TaGdNaKO5 in P4/nmm, neutral point defect v_Gd, under gadolinium-rich conditions; r²SCAN; net moment change: -8 μ_B